First-principles data

crystal, space group, functional, result
Sn3Pt4Sr2As, P-4m2, r2SCAN meta-GGA, interband ε2 (0.5 eV) 73; interband ε2 (0.75 eV) 47; interband ε2 (1 eV) 35; interband ε2 (1.25 eV) 35; interband ε2 (1.5 eV) 19; interband ε2 (2 eV) 13
La2Ag6Al3, P-62m, r2SCAN meta-GGA, interband ε2 (3 eV) 7.2; interband ε2 (5 eV) 7.3
FeCoGaAl, Pmmm, r2SCAN meta-GGA, interband ε2 (0.5 eV) 24; interband ε2 (0.75 eV) 27; interband ε2 (1 eV) 25; interband ε2 (1.25 eV) 21; interband ε2 (1.5 eV) 20; interband ε2 (2 eV) 16
InY2La, Imm2, r2SCAN meta-GGA, interband ε2 (3 eV) 11; interband ε2 (5 eV) 5.5
Pt5MnSb, P4/mmm, r2SCAN meta-GGA, interband ε2 (3 eV) 14; interband ε2 (5 eV) 6.1
SnRhCa2Ge, C2/m, r2SCAN meta-GGA, interband ε2 (0.5 eV) 43; interband ε2 (0.75 eV) 30; interband ε2 (1 eV) 25; interband ε2 (1.25 eV) 17; interband ε2 (1.5 eV) 16; interband ε2 (2 eV) 12
Sn2Au6Ag, C2/m, r2SCAN meta-GGA, interband ε2 (0.5 eV) 111; interband ε2 (0.75 eV) 71; interband ε2 (1 eV) 52; interband ε2 (1.25 eV) 36; interband ε2 (1.5 eV) 26; interband ε2 (2 eV) 18
CuCaBa3, Pm-3m, r2SCAN meta-GGA, interband ε2 (3 eV) 3.8; interband ε2 (5 eV) 2.7
Al2Sr, P4/nmm, r2SCAN meta-GGA, interband ε2 (3 eV) 14; interband ε2 (5 eV) 4.1
Ni3Ge2, Cmcm, r2SCAN meta-GGA, interband ε2 (0.5 eV) 24; interband ε2 (0.75 eV) 26; interband ε2 (1 eV) 24; interband ε2 (1.25 eV) 21; interband ε2 (1.5 eV) 22; interband ε2 (2 eV) 19
IrNb2Te6, C2/m, r²SCAN+rVV10, interband ε2 (3 eV) 13; interband ε2 (5 eV) 9.8
Al3Hf2, P4/m, r2SCAN meta-GGA, interband ε2 (3 eV) 16; interband ε2 (5 eV) 11
AuNbTi2N, P4/mmm, r2SCAN meta-GGA, interband ε2 (0.5 eV) 50; interband ε2 (0.75 eV) 46; interband ε2 (1 eV) 39; interband ε2 (1.25 eV) 29; interband ε2 (1.5 eV) 27; interband ε2 (2 eV) 27
LaRh4Cu, P-6m2, r2SCAN meta-GGA, interband ε2 (3 eV) 15; interband ε2 (5 eV) 8.1
Y6Mg5Zn, Cmmm, r2SCAN meta-GGA, interband ε2 (0.5 eV) 29; interband ε2 (0.75 eV) 20; interband ε2 (1 eV) 17; interband ε2 (1.25 eV) 18; interband ε2 (1.5 eV) 21; interband ε2 (2 eV) 17
Al2Ba3Ge2, Immm, r2SCAN meta-GGA, interband ε2 (3 eV) 13; interband ε2 (5 eV) 5.7